Simulation summary

Task: estimate the PBEsol+U+D3(BJ) result for rhombohedral Ba$_2$BiSbO$_6$.
Answer: lowest optical phonon at the zone centre (negative if imaginary) 23.07 cm⁻¹

Q: What does r²SCAN shifted to the HSE06 gap give for rhombohedral Y$_3$BiO$_6$ (space group R-3, #148)?
A: The refractive index at long wavelengths is 2.07, the electronic permittivity is 4.28, the refractive index at 589 nm is 2.13, the birefringence at long wavelengths is 0.004, the birefringence at 589 nm is 0.009 and the Abbe number is 25.

Q: What does r²SCAN+rVV10 with HSE06 band edges give for a bromine-on-tellurium substitution (BrTe) in rhombohedral InTe (space group R3m, #160) (3a (0, 0, 0.28))?
A: The transition level above valence band (+1/-1) is 0.66 eV and the transition level below conduction band (+1/-1) is 0.35 eV.

Task: estimate the r²SCAN+U result for CuMgCoF6 (space group C2/c) (remark: without LO-TO splitting).
Answer: highest zone-center phonon frequency 542 cm-1

Q: What does r²SCAN + SOC give for AgAsS2 (space group R-3)?
A: The undoped Seebeck coefficient (900 K) is -30 μV/K.

Q: What does PET-OMAD-S (machine-learned potential) give for B5N3Sb2 (space group Imm2)?
A: The volume is 11.0 Å³/atom.

Task: estimate the GGA-PBEsol result for FeB-type MnB (space group Pnma).
Answer: electron phonon coupling lambda (carriers by spin, minority) 0.30 and transport electron phonon coupling (carriers by spin, minority) 0.31

Task: estimate the r²SCAN+rVV10 result for orthorhombic Sn$_3$SeS$_2$ (space group Immm, #71).
Answer: reflectance (450 nm) 63 %, reflectance (550 nm) 58 %, reflectance (633 nm) 56 % and reflectance (650 nm) 56 %

Q: What does r²SCAN give for monoclinic ScAu$_8$Ga$_2$ (space group C2/m, #12)?
A: The volume is 18.1 Å³/atom.

Q: What does r²SCAN give for tetragonal SrIr$_4$In$_8$ (space group I4/mmm, #139)?
A: The resistivity times mean free path along worst axis is 22.6 ×10⁻¹⁶ Ω m².

Task: estimate the r²SCAN result for Sn4Ge2S3Te3 (space group P3m1) (remark: doubtful: the gap is so narrow that the bands may be crossed or inverted).
Answer: calculated band gap 0.02 eV

Q: What does r²SCAN give for trigonal Sc$_3$Cu$_2$Zn (space group P-3m1, #164)?
A: The resistivity times mean free path along worst axis is 13.1 ×10⁻¹⁶ Ω m².

Q: What does r²SCAN with HSE06 band edges give for AlGaAs$_2$(001) covered by Pt$_7$Cu (remark: this method failed its lab check)?
A: The electron barrier is 1.10 eV and the hole barrier is 0.64 eV.

Task: estimate the r²SCAN result for Ni6Si2P (space group P-62m).
Answer: resistivity times mean free path along worst axis 23.8 ×10⁻¹⁶ Ω m²

Q: What does HSE06 give for the neutral antimony vacancy (VSb) in tetragonal FrNa$_2$SbS$_4$ (space group I-42m, #121) (32-site supercell, all Δμ = 0 relative to the elemental phases) (remark: doubtful: it includes the strain energy of another functional's geometry)?
A: The formation energy is 4.51 eV.

Q: What does r²SCAN give for orthorhombic Ta$_6$NbW (space group Cmmm, #65)?
A: The states at Fermi level with spin-orbit coupling is 1.18 per eV per atom and the cohesive energy with spin-orbit coupling is 7.40 eV/atom.